Calculated properties

[r2SCAN+rVV10 shifted to the HSE06 gap] C₇H₁₀AgN₃O₃ (P1̄): refractive index at 41° from [001] at a wavelength of 589 nm = 1.65, refractive index at 589 nm for light polarized at 41° to a = 1.88, refractive index at 589 nm for light polarized at 49° to a = 1.92
[r2SCAN+U shifted to the HSE06 gap] PuULi₂Br₈ (P2/m): real part of the refractive index for E ∥ b at 589 nm = 1.80, refractive index at 589 nm for light polarized at 41° to a = 1.82, refractive index at 44° from [001] at a wavelength of 589 nm = 1.90
[r2SCAN+U+rVV10 shifted to the HSE06 gap] Cu2NiBr8 (P-1): refractive index at 34° from [001] at a wavelength of 589 nm = 2.04, index of refraction at 589 nm along a principal axis tilted 24° from b = 2.23, refractive index at 589 nm for light polarized at 23° to a = 3.53
[r2SCAN shifted to the HSE06 gap] rubidium hexafluorobromate(V) (R3̄): ordinary refractive index at 589 nm = 1.75, refractive index for 589 nm light polarised parallel to the c-axis = 1.77